B6ScTi2 (P6/mmm) / r²SCAN / avg. Im ε_inter for λ from 800 to 2500 nm 12
Au4Ba (I4/mmm) / r²SCAN / avg. Im ε_inter for λ from 800 to 2500 nm 27
AuNSc2Ti (P4/mmm) / r²SCAN / avg. Im ε_inter for λ from 800 to 2500 nm 22
Ga4Hf3Pd2 (C2/m) / r²SCAN / avg. Im ε_inter for λ from 800 to 2500 nm 36